DFT results

PBEsol+DMFT run on MoCu₂B₄ in #71 finished: linear specific heat coefficient γ = 12.285 mJ/(mol K²)
r2SCAN+rVV10 run on ordered Sn₀.₂₅Ge₀.₇₅S in #6 finished: entropy of lattice vibrations at 50 K = 9.8 J/(mol K), entropy of lattice vibrations at 100 K = 25.6 J/(mol K), entropy of lattice vibrations at 200 K = 51.6 J/(mol K), entropy of lattice vibrations at 298 K = 69.6 J/(mol K), entropy of lattice vibrations at 600 K = 103.0 J/(mol K), entropy of lattice vibrations at 1000 K = 128.2 J/(mol K)
r2SCAN run on Ag₂MnV₂Se₆ in #12 finished: ΔE_hull = 37 meV/atom, E_coh = 3.69 eV/atom, N(EF) = 0.10 per eV per atom, Sommerfeld constant without mass enhancement = 2.5 mJ/(mol K²), density ρ = 5.48 g cm⁻³
PBEsol+DMFT run on V₂Se in #129, ultrathin sheet, 1 layer thick finished: linear specific heat coefficient γ = 8.964 mJ/(mol K²)
PBEsol+DMFT run on AgFeP in #129, P = 1.5 GPa finished: linear specific heat coefficient γ = 2.658 mJ/(mol K²)
PBEsol+DMFT run on PdNi₅Te₆Se₂ in #160, P = 1 GPa finished: linear specific heat coefficient γ = 29.83 mJ/(mol K²)
r2SCAN run on beta-WB in Cmcm finished: constant-volume heat capacity at 50 K = 6.8 J/(mol K), constant-volume heat capacity at 100 K = 17.6 J/(mol K), constant-volume heat capacity at 200 K = 29.8 J/(mol K), constant-volume heat capacity at 298 K = 37.4 J/(mol K), constant-volume heat capacity at 600 K = 46.0 J/(mol K), constant-volume heat capacity at 1000 K = 48.4 J/(mol K); vs experiment: WB (I41/amd): heat capacity = 33.52 J/(mol K) (298.16 K)
r2SCAN run on ErCu₄Ag in #216 finished: entropy of lattice vibrations at 50 K = 22.8 J/(mol K), entropy of lattice vibrations at 100 K = 78.0 J/(mol K), entropy of lattice vibrations at 200 K = 163.2 J/(mol K), entropy of lattice vibrations at 298 K = 219.6 J/(mol K), entropy of lattice vibrations at 600 K = 321.6 J/(mol K), entropy of lattice vibrations at 1000 K = 397.8 J/(mol K)
r2SCAN run on Mo₂CoB₂ in #71 finished: entropy of lattice vibrations at 50 K = 2.0 J/(mol K), entropy of lattice vibrations at 100 K = 16.5 J/(mol K), entropy of lattice vibrations at 200 K = 55.5 J/(mol K), entropy of lattice vibrations at 298 K = 90.0 J/(mol K), entropy of lattice vibrations at 600 K = 165.5 J/(mol K), entropy of lattice vibrations at 1000 K = 226.0 J/(mol K)
r2SCAN+rVV10 run on SrHgGeSe4 in Ama2 finished: entropy of lattice vibrations at 50 K = 58.8 J/(mol K), entropy of lattice vibrations at 100 K = 131.6 J/(mol K), entropy of lattice vibrations at 200 K = 233.1 J/(mol K), entropy of lattice vibrations at 298 K = 298.9 J/(mol K), entropy of lattice vibrations at 600 K = 417.9 J/(mol K), entropy of lattice vibrations at 1000 K = 506.8 J/(mol K)
r2SCAN run on Sr₂Rh₂Sn in #43 finished: ΔE_hull = 39 meV/atom, E_coh = 4.08 eV/atom, N(EF) = 0.62 per eV per atom, Sommerfeld constant without mass enhancement = 7.35 mJ/(mol K²), density ρ = 6.63 g cm⁻³, SOC-corrected formation energy = -0.533 eV/atom
r2SCAN run on CoCu in #166 finished: ΔE_hull = 40 meV/atom, E_coh = 4.27 eV/atom, N(EF) = 0.53 per eV per atom, Sommerfeld constant without mass enhancement = 2.50 mJ/(mol K²), density ρ = 9.16 g cm⁻³
r2SCAN run on Sc₆SbO₁₂ in #148 finished: constant-volume heat capacity at 50 K = 38 J/(mol K), constant-volume heat capacity at 100 K = 133 J/(mol K), constant-volume heat capacity at 200 K = 289 J/(mol K), constant-volume heat capacity at 298 K = 367 J/(mol K), constant-volume heat capacity at 600 K = 443 J/(mol K), constant-volume heat capacity at 1000 K = 462 J/(mol K)
r2SCAN run on ZrPt₇ in #139 finished: ΔE_hull = 29 meV/atom, E_coh = 6.25 eV/atom, N(EF) = 0.94 per eV per atom, Sommerfeld constant without mass enhancement = 17.68 mJ/(mol K²), density ρ = 19.11 g cm⁻³, SOC-corrected formation energy = -0.550 eV/atom
r2SCAN run on Ti₅GeSb₂ in #140 finished: constant-volume heat capacity at 50 K = 40.0 J/(mol K), constant-volume heat capacity at 100 K = 110.4 J/(mol K), constant-volume heat capacity at 200 K = 168.0 J/(mol K), constant-volume heat capacity at 298 K = 184.0 J/(mol K), constant-volume heat capacity at 600 K = 195.2 J/(mol K), constant-volume heat capacity at 1000 K = 198.4 J/(mol K)
r2SCAN run on VRhGa₂ in #225 finished: ΔE_hull = 21 meV/atom, E_coh = 4.45 eV/atom, N(EF) = 0.36 per eV per atom, Sommerfeld constant without mass enhancement = 3.40 mJ/(mol K²), density ρ = 8.68 g cm⁻³
r2SCAN run on Ag₅Al₆ in #8 finished: ΔE_hull = 48 meV/atom, E_coh = 3.25 eV/atom, N(EF) = 0.29 per eV per atom, Sommerfeld constant without mass enhancement = 7.5 mJ/(mol K²), density ρ = 6.44 g cm⁻³
r2SCAN run on TiTaCrIr in #216 finished: ΔE_hull = 55 meV/atom, E_coh = 6.30 eV/atom, N(EF) = 0.22 per eV per atom, Sommerfeld constant without mass enhancement = 2.12 mJ/(mol K²), density ρ = 13.27 g cm⁻³, SOC-corrected formation energy = -0.505 eV/atom
r2SCAN+rVV10 run on BaSr₂SnO in #123 finished: ΔE_hull = 28 meV/atom, E_coh = 4.18 eV/atom, N(EF) = 0.014 per eV per atom, Sommerfeld constant without mass enhancement = 0.15 mJ/(mol K²), density ρ = 5.17 g cm⁻³, SOC-corrected formation energy = -1.693 eV/atom
r2SCAN run on Hf₄SiN₃ in #194 finished: ΔE_hull = 126 meV/atom, E_coh = 7.09 eV/atom, N(EF) = 0.35 per eV per atom, Sommerfeld constant without mass enhancement = 6.64 mJ/(mol K²), density ρ = 12.35 g cm⁻³, SOC-corrected formation energy = -1.524 eV/atom
r2SCAN+rVV10 run on TaS2 in R-3m finished: entropy of lattice vibrations at 50 K = 8.1 J/(mol K), entropy of lattice vibrations at 100 K = 24.3 J/(mol K), entropy of lattice vibrations at 200 K = 56.7 J/(mol K), entropy of lattice vibrations at 298 K = 81.6 J/(mol K), entropy of lattice vibrations at 600 K = 130.5 J/(mol K), entropy of lattice vibrations at 1000 K = 168.0 J/(mol K); vs experiment: TaS2 (hexagonal): standard entropy = 75.3 J/(mol K) (298 K)
r2SCAN run on Sc5O in C2/c finished: ΔE_hull = 92 meV/atom, E_coh = 4.81 eV/atom, N(EF) = 0.85 per eV per atom, Sommerfeld constant without mass enhancement = 11.94 mJ/(mol K²), density ρ = 3.27 g cm⁻³
r2SCAN run on MoPt2-type VNi₂ finished: entropy of lattice vibrations at 50 K = 3.3 J/(mol K), entropy of lattice vibrations at 100 K = 18.9 J/(mol K), entropy of lattice vibrations at 200 K = 53.7 J/(mol K), entropy of lattice vibrations at 298 K = 79.8 J/(mol K), entropy of lattice vibrations at 600 K = 129.6 J/(mol K), entropy of lattice vibrations at 1000 K = 167.1 J/(mol K)
PBEsol+DMFT run on CoAgAl₂ (1 1 0) in #225, t_film = 4.2 Å finished: linear specific heat coefficient γ = 10.892 mJ/(mol K²)
r2SCAN run on Ni₇In₃ in #12 finished: ΔE_hull = 96 meV/atom, E_coh = 4.01 eV/atom, N(EF) = 0.49 per eV per atom, Sommerfeld constant without mass enhancement = 11.5 mJ/(mol K²), density ρ = 9.55 g cm⁻³
r2SCAN+U, harmonic, at constant volume run on AlWO₄ in #12 finished: CV at 298 K (harmonic, r²SCAN+U) = 102.0 J/(mol K)
PET-OMAD-S (machine-learned potential) run on SiSSe in #24 finished: frequency of the lowest Γ-point optical mode (negative values denote imaginary frequencies) = 63.68 1/cm, direction-averaged CLTE at 300 K = 21.50 ×10⁻⁶ K⁻¹, mode-averaged Grüneisen parameter at T = 300 K = 0.940, isobaric heat capacity Cp at T = 300 K = 65.43 J/(mol K), entropy at 298.15 K = 86.85 J/(mol K)
r2SCAN+rVV10, harmonic, at constant volume run on AgS2 in Pa-3 finished: r2SCAN harmonic phonon heat capacity at 298 K = 68.4 J/(mol K)
r2SCAN+rVV10 run on Al₂₄Hf₁₈.₁O₂₈.₉N₂₈.₉ glass (remark: a learned potential made the glass) finished: vibrational entropy at 300 K = 1.98 k_B per atom, ZPE = 80.9 meV/atom
r2SCAN+rVV10 run on Mn₂PdTe₆ in #162 finished: ΔE_hull = 25 meV/atom, E_coh = 3.30 eV/atom, N(EF) = 0.39 per eV per atom, Sommerfeld constant without mass enhancement = 8.28 mJ/(mol K²), density ρ = 7.04 g cm⁻³, SOC-corrected formation energy = -0.365 eV/atom
r2SCAN run on C14 Laves phase TmTc₂ finished: ΔE_hull = 0.0 meV/atom, N(EF) = 1.11 per eV per atom, Sommerfeld constant without mass enhancement = 7.83 mJ/(mol K²), density ρ = 11.33 g cm⁻³
r2SCAN run on LaCu₉Sn₄ in #140 finished: ΔE_hull = 0.0 meV/atom, E_coh = 3.90 eV/atom, N(EF) = 0.23 per eV per atom, Sommerfeld constant without mass enhancement = 7.4 mJ/(mol K²), density ρ = 8.64 g cm⁻³, SOC-corrected formation energy = -0.185 eV/atom